Crystal & Space group & Method & E$_{form}$ [eV atom⁻¹] \\
\hline
Y3ZnGa2 & P4/mmm & r2SCAN & -0.58 \\
Mo$_2$VSe$_2$Te$_4$ & P3m1, no. 156 & rev-vdW-DF2 & -0.38 \\